Simulation summary

formula & symmetry & system & theory & electrons' deformation potential [eV] \\
\hline
AgInSnSe4 & I-4 & - & strained cells' levels (r2SCAN, without spin-orbit coupling) & 1.9 \\
ordered Mg0.5Hg0.25Cd0.25Se & I-42m & - & strained cells' levels (r2SCAN, without spin-orbit coupling) & 3.3 \\
rhombohedral tetraaluminium tricarbide & R-3m & - & strained cells' levels (r2SCAN, without spin-orbit coupling) & 4.2 \\
platinum disulphide & P-3m1 & - & strained cells' levels (r2SCAN, without spin-orbit coupling) & 2.0 \\
YSb3Te6 & P21/m & - & strained cells' levels (r2SCAN, without spin-orbit coupling) & 1.3 \\
HgZnGeTe4 & I-4 & temperature: 600, bands: hse06, carriers: electrons, doping: 19 & strained cells' levels (r2SCAN, without spin-orbit coupling) & 1.2 \\